Pb3Hf2O7 (space group I4/mmm) was studied in SevenNet-0 (machine-learned potential), where its unit cell volume equals 365.2 Å³, its number of formula units Z equals 2 and its volume per atom equals 15.22 Å³. Ca1 I3 In1 (space group Cmcm, No. 63) was studied in r²SCAN+rVV10, where its unit cell volume equals 775.0 Å³ and its number of atoms in the cell equals 20. Ir1 Pb1 (space group Cmcm, No. 63) was studied in HSE, where its unit cell volume (Z = 4) equals 165.4 Å³. Li6 O8 Si1 W1 (space group Pm, No. 6) was studied in GGA-PBE, where its unit cell volume (Z = 1) equals 174.3 Å³. Cl4 O3 S2 (space group P1, No. 1) was studied in rev-vdW-DF2, where its unit cell volume (9 atoms) equals 198.2 Å³. MoRh (space group P4/mmm) was studied in r²SCAN+rVV10, where its unit cell volume equals 28.75 Å³ and its number of atoms in the cell equals 2. Within r²SCAN, Ba4 In1 Nb3 O12 (space group Im-3m, No. 229) is found to have a unit cell volume (40 atoms) of 564.8 Å³. Within r²SCAN, Ca1 Na1 O9 Sb3 (space group R-3, No. 148) is found to have a unit cell volume (hexagonal axes, Z = 6) of 1112 Å³ and a volume per atom of 13.24 Å³. Ni3 Ta1 (space group Pmmn, No. 59) was studied in r²SCAN, where its unit cell volume (8 atoms) equals 95.92 Å³ and its volume per atom equals 11.99 Å³. Within r²SCAN, Cd3 Mg1 Te4 (space group P3m1, No. 156) is found to have a unit cell volume of 279.3 Å³, a number of formula units Z of 1 and a volume per atom of 34.92 Å³. Ba1 I3 Na1 (space group Cmcm, No. 63) was studied in r²SCAN, where its unit cell volume (Z = 4) equals 808.4 Å³ and its volume per atom equals 40.42 Å³. Within r²SCAN+rVV10, Cs2 In3 (space group I4/mmm, No. 139) is found to have a unit cell volume of 787.8 Å³, a number of formula units Z of 4 and a volume per atom of 39.39 Å³. K1 P3 Si3 (space group Pnma, No. 62) was studied in GGA-PBE, where its unit cell volume equals 671.6 Å³ and its number of formula units Z equals 4. Within GGA-PBE, rock-salt SrO (space group Fm-3m) is found to have a unit cell volume (8 atoms) of 141.0 Å³ and a volume per atom of 17.63 Å³. MgZr2TiC (space group P4/mmm) was studied in r²SCAN, where its unit cell volume (5 atoms) equals 90.10 Å³ and its volume per atom equals 18.02 Å³. Be3Zn3S4Se2 (space group Cm) was studied in SevenNet-0 (machine-learned potential), where its unit cell volume equals 441.2 Å³ and its number of atoms in the cell equals 24. Ca1 Cl4 Hg1 (space group P2_1/c, No. 14) was studied in r²SCAN, where its unit cell volume (12 atoms) equals 340.1 Å³ and its volume per atom equals 28.34 Å³. Within HSE, Au1 Rb1 S2 Se1 (space group C2/c, No. 15) is found to have a unit cell volume (Z = 4) of 635.1 Å³. Within GGA-PBE, WMo (space group R-3m) is found to have a unit cell volume (hexagonal axes) of 98.58 Å³, a number of atoms in the cell of 6 and a volume per atom of 16.43 Å³. TiV2Ge2 (space group P4/mbm) was studied in r²SCAN, where its unit cell volume equals 145.2 Å³ and its number of formula units Z equals 2. Within SevenNet-l3i5 (machine-learned potential), SnPb3Se2Te2 (space group I4/mmm) is found to have a unit cell volume of 515.3 Å³, a number of formula units Z of 2 and a volume per atom of 32.21 Å³. Cs2 Hf1 Se3 (space group Cmcm, No. 63) was studied in r²SCAN+rVV10, where its unit cell volume equals 873.8 Å³ and its number of atoms in the cell equals 24. Within GGA-PBE, O2 Sc2 Se1 (space group I4/mmm, No. 139) is found to have a unit cell volume of 150.7 Å³ and a number of atoms in the cell of 10. MnAlB (space group Cmcm) was studied in r²SCAN, where its unit cell volume (Z = 4) equals 126.0 Å³.